{"compound": "AgAu2", "space_group": "I4_1/amd", "method": "r²SCAN", "EFG Vzz (Ag) [×10²¹ V/m²]": -1.39, "ηQ(Ag)": 0.20}
{"compound": "LaPdZnGa2", "space_group": "I-4m2", "method": "PET-OMat-S (machine-learned potential)", "softest optical mode frequency at q = 0 (negative if unstable) [1/cm]": 30.55}
{"compound": "ZnF3", "space_group": "R-3c", "system": "at 300 K", "method": "r²SCAN", "remark": "metallic, and in good metals electrons carry most of the heat; the lattice part leaves out scattering by electrons, so may be too high", "lattice contribution to the thermal conductivity parallel to a [W m-1 K-1]": 4.5, "b-axis lattice thermal conductivity [W m-1 K-1]": 4.5, "lattice thermal conductivity κl in the c direction [W m-1 K-1]": 7.2}
{"compound": "Hf2TiRh3", "space_group": "P-3m1", "method": "r²SCAN", "shortest Hf–Rh distance [Å]": 2.72, "shortest Ti–Rh distance [Å]": 2.77}
{"compound": "KAgCd", "space_group": "Imma", "method": "PBEsol with the coupling to phonons", "Sommerfeld coefficient [mJ/(mol K²)]": 2.69}
{"compound": "K3GdV2O8", "space_group": "P2_1/m", "method": "r²SCAN", "E_f [eV/atom]": -2.8}
{"compound": "CsPt4Si4", "space_group": "I4/m", "system": "(310) facet", "method": "r²SCAN", "surface formation energy [J/m2]": 0.8}
{"compound": "Zn2Si2PAs3", "space_group": "C2", "system": "biaxially strained by +3% in the (001) plane", "method": "HSE", "theoretical smallest valence-to-conduction band gap at the same k-point [eV]": 1.825}
{"compound": "Sr4PdCuZn2", "space_group": "P-6", "method": "vdW-DF3-opt2", "remark": "doubtful: it includes the strain energy of another functional's geometry", "E_f [eV/atom]": -0.3}
{"compound": "CsMg3CdBi3", "space_group": "Pmm2", "method": "EV93", "remark": "doubtful", "direction-averaged optical dielectric constant": 12.10, "long-wavelength refractive index n∞ averaged over polarisation directions": 3.478}
{"compound": "Cs2Ga2As2O", "space_group": "C2/m", "method": "WC", "E_f [eV/atom]": -1.0}
{"compound": "TaCo", "space_group": "Pm-3m", "method": "GGA-PBEsol", "remark": "not the ground state", "N(E) within ~0.2 eV of EF [states/eV per atom]": 1.111, "⟨vF⟩ [10⁵ m/s]": 2.642, "degree of spin polarisation around EF [%]": -5.53, "largest local magnetic moment (spin contribution) [Bohr magnetons]": 1.389}
{"compound": "V3Si2O5(OH)4", "space_group": "P31m", "method": "r2SCAN+U", "remark": "the magnetic order is undecided", "net spin moment [Bohr magnetons per atom]": 0.0}
{"compound": "V3Mo2Fe", "space_group": "P4/mmm", "method": "r²SCAN", "E_f [eV/atom]": -0.1}
{"compound": "Lu2TaNbO8", "space_group": "P2", "system": "neutral Lu vacancy (site 2 of 2), 24-atom cell", "method": "HSE", "theoretical widest band gap in the vicinity of the Fermi level [eV]": 2.578, "theoretical ε(lowest unoccupied) − ε(highest occupied) [eV]": 2.081, "total magnetization of the cell [Bohr magnetons]": 3, "largest local magnetic moment (spin contribution) [Bohr magnetons]": 0.607}
{"compound": "RhZnGa", "space_group": "Pmmm", "method": "r²SCAN", "bulk modulus B0 [GPa]": 132}